First-principles data

r2SCAN predicts that Ni4GeSi (Pnma, orthorhombic) has a plasma energy ħω_p of 2.87 eV, a root mean square (RMS) electron velocity on the Fermi surface of 4.07 ×10⁵ m/s, a ρλ of 26.2 ×10⁻¹⁶ Ω m², a lowest plasma frequency ω_p of 2.65 eV, a maximum plasma frequency of 3.05 eV and an electrical resistivity times electron mean free path (ρ·λ) for transport along the best axis of 23.3 ×10⁻¹⁶ Ω m².
r2SCAN predicts that BiPd2Y (Pmmn, orthorhombic) has a plasma energy ħω_p of 2.23 eV, a root mean square (RMS) electron velocity on the Fermi surface of 4.78 ×10⁵ m/s, a ρλ of 51.7 ×10⁻¹⁶ Ω m², a lowest plasma frequency ω_p of 1.97 eV, a maximum plasma frequency of 2.52 eV and an electrical resistivity times electron mean free path (ρ·λ) for transport along the best axis of 44.4 ×10⁻¹⁶ Ω m².
r2SCAN gives Ga2Sr3Si3 (Cmcm, orthorhombic) a plasma energy ħω_p of 2.59 eV, a root mean square (RMS) electron velocity on the Fermi surface of 3.73 ×10⁵ m/s, a ρλ of 29.8 ×10⁻¹⁶ Ω m², a lowest plasma frequency ω_p of 1.87 eV, a maximum plasma frequency of 3.44 eV and an electrical resistivity times electron mean free path (ρ·λ) for transport along the best axis of 17.7 ×10⁻¹⁶ Ω m².
r²SCAN+rVV10 gives Ag2BaSbSe4 (I222, orthorhombic) a plasma energy ħω_p of 0.75 eV, a root mean square (RMS) electron velocity on the Fermi surface of 1.92 ×10⁵ m/s, a ρλ of 215 ×10⁻¹⁶ Ω m², a lowest plasma frequency ω_p of 0.50 eV, a maximum plasma frequency of 0.85 eV and an electrical resistivity times electron mean free path (ρ·λ) for transport along the best axis of 171 ×10⁻¹⁶ Ω m².
r2SCAN predicts that Ga2Ag2Mg (C2/m, monoclinic) has a plasma energy ħω_p of 7.28 eV, a root mean square (RMS) electron velocity on the Fermi surface of 10.9 ×10⁵ m/s, a ρλ of 10.6 ×10⁻¹⁶ Ω m², a lowest plasma frequency ω_p of 6.23 eV, a maximum plasma frequency of 8.17 eV and an electrical resistivity times electron mean free path (ρ·λ) for transport along the best axis of 8.72 ×10⁻¹⁶ Ω m².
r2SCAN gives Al2CoMn (P4/mmm, tetragonal) a plasma energy ħω_p of 4.63 eV, a root mean square (RMS) electron velocity on the Fermi surface of 5.49 ×10⁵ m/s, a ρλ of 13.1 ×10⁻¹⁶ Ω m², a lowest plasma frequency ω_p of 4.09 eV, a maximum plasma frequency of 5.54 eV and an electrical resistivity times electron mean free path (ρ·λ) for transport along the best axis of 9.07 ×10⁻¹⁶ Ω m².
r2SCAN predicts that Sn3Ni12Nb (P4/mmm, tetragonal) has a plasma energy ħω_p of 2.02 eV, a root mean square (RMS) electron velocity on the Fermi surface of 2.95 ×10⁵ m/s, a ρλ of 36.7 ×10⁻¹⁶ Ω m², a lowest plasma frequency ω_p of 1.16 eV, a maximum plasma frequency of 2.33 eV and an electrical resistivity times electron mean free path (ρ·λ) for transport along the best axis of 27.3 ×10⁻¹⁶ Ω m².
r2SCAN predicts that Sn2Cu2ScY (P3m1, trigonal) has a plasma energy ħω_p of 1.98 eV, a root mean square (RMS) electron velocity on the Fermi surface of 4.68 ×10⁵ m/s, a ρλ of 65.0 ×10⁻¹⁶ Ω m², a lowest plasma frequency ω_p of 1.33 eV, a maximum plasma frequency of 2.23 eV and an electrical resistivity times electron mean free path (ρ·λ) for transport along the best axis of 52.6 ×10⁻¹⁶ Ω m².
r2SCAN predicts that Sn4AlPt2 (R-3m, rhombohedral) has a plasma energy ħω_p of 4.32 eV, a root mean square (RMS) electron velocity on the Fermi surface of 8.30 ×10⁵ m/s, a ρλ of 23.3 ×10⁻¹⁶ Ω m², a lowest plasma frequency ω_p of 3.66 eV, a maximum plasma frequency of 4.62 eV and an electrical resistivity times electron mean free path (ρ·λ) for transport along the best axis of 20.6 ×10⁻¹⁶ Ω m².
r2SCAN predicts that Mn2Gd3C6 (P63/m, hexagonal) has a plasma energy ħω_p of 2.30 eV, a root mean square (RMS) electron velocity on the Fermi surface of 3.52 ×10⁵ m/s, a ρλ of 35.2 ×10⁻¹⁶ Ω m², a lowest plasma frequency ω_p of 1.86 eV, a maximum plasma frequency of 2.49 eV and an electrical resistivity times electron mean free path (ρ·λ) for transport along the best axis of 30.5 ×10⁻¹⁶ Ω m².
r2SCAN predicts that MoTiB3 (Cmcm, orthorhombic) has a plasma energy ħω_p of 4.66 eV, a root mean square (RMS) electron velocity on the Fermi surface of 5.06 ×10⁵ m/s, a ρλ of 12.2 ×10⁻¹⁶ Ω m², a lowest plasma frequency ω_p of 4.34 eV, a maximum plasma frequency of 4.83 eV and an electrical resistivity times electron mean free path (ρ·λ) for transport along the best axis of 11.3 ×10⁻¹⁶ Ω m².
r2SCAN predicts that Al10Ru2La (Cmcm, orthorhombic) has a plasma energy ħω_p of 2.21 eV, a root mean square (RMS) electron velocity on the Fermi surface of 3.75 ×10⁵ m/s, a ρλ of 40.9 ×10⁻¹⁶ Ω m², a lowest plasma frequency ω_p of 2.05 eV, a maximum plasma frequency of 2.32 eV and an electrical resistivity times electron mean free path (ρ·λ) for transport along the best axis of 38.2 ×10⁻¹⁶ Ω m².